Simulation summary

Q: What does r2SCAN give for FeMo3S4 (P-1)?
A: The Fe phonon band center is 143 cm⁻¹, the Mo phonon band center is 236 cm⁻¹ and the S phonon band center is 285 cm⁻¹.

Q: What does r2SCAN+U give for Ba2CrTaO6 (P63/mmc)?
A: The Ba phonon band center is 111 cm⁻¹, the Cr phonon band center is 314 cm⁻¹, the Ta phonon band center is 185 cm⁻¹ and the O phonon band center is 416 cm⁻¹.

Q: What does r2SCAN give for FeB-type YPt (Pnma)?
A: The Y phonon band center is 138 cm⁻¹ and the Pt phonon band center is 85 cm⁻¹.

Task: estimate the r2SCAN result for Ca3MgO4 (Cmmm).
Answer: Ca phonon band center 256 cm⁻¹, Mg phonon band center 239 cm⁻¹ and O phonon band center 360 cm⁻¹

Q: What does r2SCAN give for DyPtBi (F-43m)?
A: The average phonon frequency is 102 cm⁻¹, the Debye temperature from the mean phonon frequency is 195 K, the largest gap in the vibrational density of states (VDOS) is 0 cm⁻¹, the zero-point energy is 18.9 meV atom⁻¹ and the heat capacity per unit mass at constant volume and 298 K is 0.129 kJ/(kg K).

Task: estimate the r2SCAN+rVV10 result for ordered CaSe0.75S0.25 (P4/mmm).
Answer: Ca phonon band center 181 cm⁻¹, Se phonon band center 135 cm⁻¹ and S phonon band center 198 cm⁻¹

Task: estimate the r2SCAN+rVV10 result for BiAlS3 (P2_1/c).
Answer: Bi phonon band center 77 cm⁻¹, Al phonon band center 294 cm⁻¹ and S phonon band center 242 cm⁻¹

Q: What does r2SCAN+U give for Ni2FeRhO6 (R3)?
A: The average phonon frequency is 361 cm⁻¹, the Debye temperature from the mean phonon frequency is 693 K, the largest gap in the vibrational density of states (VDOS) is 31 cm⁻¹, the zero-point energy is 67.2 meV atom⁻¹ and the heat capacity per unit mass at constant volume and 298 K is 0.514 kJ/(kg K).

Task: estimate the r2SCAN+U result for MgFeCrO4 (P4122).
Answer: Mg phonon band center 350 cm⁻¹, Fe phonon band center 270 cm⁻¹, Cr phonon band center 325 cm⁻¹ and O phonon band center 470 cm⁻¹

Q: What does r2SCAN give for Ag2CuPtO4 (P2/m)?
A: The Ag phonon band center is 98 cm⁻¹, the Cu phonon band center is 208 cm⁻¹, the Pt phonon band center is 206 cm⁻¹ and the O phonon band center is 474 cm⁻¹.

Q: What does r2SCAN+U give for MgFeGaO4 (Imma)?
A: The Mg phonon band center is 347 cm⁻¹, the Fe phonon band center is 257 cm⁻¹, the Ga phonon band center is 230 cm⁻¹ and the O phonon band center is 457 cm⁻¹.

Task: estimate the r2SCAN+rVV10 result for niobium(V) fluoride (Pmc2_1).
Answer: Nb phonon band center 264 cm⁻¹ and F phonon band center 313 cm⁻¹

Q: What does r2SCAN give for Cu3InO6 (Cmmm)?
A: The Cu phonon band center is 261 cm⁻¹, the In phonon band center is 154 cm⁻¹ and the O phonon band center is 452 cm⁻¹.

Q: What does r2SCAN give for CaHf(BO3)2 (R-3)?
A: The Ca phonon band center is 205 cm⁻¹, the Hf phonon band center is 153 cm⁻¹, the B phonon band center is 900 cm⁻¹ and the O phonon band center is 502 cm⁻¹.

Q: What does r2SCAN give for La2Ni2Zn (Immm)?
A: The La phonon band center is 83 cm⁻¹, the Ni phonon band center is 106 cm⁻¹ and the Zn phonon band center is 135 cm⁻¹.

Q: What does r2SCAN give for Zr2Zn (I4/mmm)?
A: The Zr phonon band center is 141 cm⁻¹ and the Zn phonon band center is 128 cm⁻¹.

Q: What does r2SCAN+rVV10 give for thallium bismuth disulfide (R-3m)?
A: The Tl phonon band center is 43 cm⁻¹, the Bi phonon band center is 73 cm⁻¹ and the S phonon band center is 177 cm⁻¹.

Q: What does r2SCAN give for Pb(OH)Cl (Pnma)?
A: The Pb phonon band center is 67 cm⁻¹, the O phonon band center is 365 cm⁻¹, the H phonon band center is 1586 cm⁻¹ and the Cl phonon band center is 113 cm⁻¹.

Task: estimate the r2SCAN+U result for Ca2Cr3O8 (P-1).
Answer: Ca phonon band center 227 cm⁻¹, Cr phonon band center 326 cm⁻¹ and O phonon band center 450 cm⁻¹

Task: estimate the r2SCAN+rVV10 result for BaSb2S4 (P2_1/c).
Answer: Ba phonon band center 80 cm⁻¹, Sb phonon band center 113 cm⁻¹ and S phonon band center 208 cm⁻¹

Q: What does r2SCAN give for AlTi4N3 (P6_3/mmc)?
A: The Al phonon band center is 255 cm⁻¹, the Ti phonon band center is 289 cm⁻¹ and the N phonon band center is 557 cm⁻¹.

Q: What does r2SCAN give for lead(II) zirconate (Cm)?
A: The Pb phonon band center is 68 cm⁻¹, the Zr phonon band center is 223 cm⁻¹ and the O phonon band center is 362 cm⁻¹.

Q: What does r2SCAN+rVV10 give for BaAg2ZrS4 (I222)?
A: The Ag phonon band center is 77 cm⁻¹, the Ba phonon band center is 78 cm⁻¹, the Zr phonon band center is 178 cm⁻¹ and the S phonon band center is 223 cm⁻¹.

Task: estimate the r2SCAN result for Rb4ThO4 (C2/m).
Answer: Rb phonon band center 92 cm⁻¹, Th phonon band center 120 cm⁻¹ and O phonon band center 295 cm⁻¹

Task: estimate the r2SCAN result for NaPr(SeO4)2 (P-1).
Answer: Na phonon band center 136 cm⁻¹, Pr phonon band center 137 cm⁻¹, Se phonon band center 340 cm⁻¹ and O phonon band center 443 cm⁻¹

Task: estimate the r2SCAN result for B2 iron monosilicide.
Answer: average phonon frequency 313 cm⁻¹, Debye temperature from the mean phonon frequency 600 K, largest gap in the vibrational density of states (VDOS) 0 cm⁻¹, zero-point energy 58.2 meV atom⁻¹ and heat capacity per unit mass at constant volume and 298 K 0.490 kJ/(kg K)
Experimentally, FeSi (P213) has a Debye temperature of 520 K.

Task: estimate the r2SCAN result for ZnBeS2 (Pmn2_1).
Answer: Zn phonon band center 158 cm⁻¹, Be phonon band center 475 cm⁻¹ and S phonon band center 288 cm⁻¹

Task: estimate the r2SCAN+U result for Fe2P2O7 (P21/c).
Answer: Fe phonon band center 194 cm⁻¹, P phonon band center 644 cm⁻¹ and O phonon band center 517 cm⁻¹

Q: What does r2SCAN+U give for ZnInMoO4 (Imma)?
A: The Zn phonon band center is 174 cm⁻¹, the In phonon band center is 179 cm⁻¹, the Mo phonon band center is 223 cm⁻¹ and the O phonon band center is 442 cm⁻¹.

Task: estimate the r2SCAN result for BaSi4O9 (P321).
Answer: Ba phonon band center 94 cm⁻¹, Si phonon band center 567 cm⁻¹ and O phonon band center 549 cm⁻¹

Q: What does r2SCAN give for Nb3B2 (P4/mbm)?
A: The Nb phonon band center is 225 cm⁻¹ and the B phonon band center is 524 cm⁻¹.

Q: What does r2SCAN give for half-Heusler LiAlSi?
A: The Li phonon band center is 339 cm⁻¹, the Al phonon band center is 263 cm⁻¹ and the Si phonon band center is 286 cm⁻¹.